{"compound": "HgBeS2", "space_group": "Pna21", "system": "S on Hg's site, in the growth that favours it most", "method": "r2SCAN with HSE06 band edges", "midgap formation energy [eV]": 1.86}
{"compound": "monocalcium aluminate (CaAl2O4)", "space_group": "P2_1/m, #11", "system": "Mg_Al center, Wyckoff 2e, fractional coordinates (0.35, 0.25, 0.87), defect formation energy minimized over allowed chemical potentials", "method": "r2SCAN with HSE06 band edges", "remark": "further charges may be stable", "midgap formation energy [eV]": -0.46}
{"compound": "Al7GaN8", "space_group": "Cm, #8", "system": "Si_Al center, 4b site (0.25, 0.25, 0.5), under growth conditions most favorable to the defect", "method": "r2SCAN with HSE06 band edges", "remark": "further charges may be stable", "midgap formation energy [eV]": -0.10}
{"compound": "AlInN2", "space_group": "I-42d, #122", "system": "Mg_In center, at the chemical potentials of the host's decomposition phases", "method": "r2SCAN with HSE06 band edges", "remark": "further charges may be stable", "midgap formation energy [eV]": 1.09}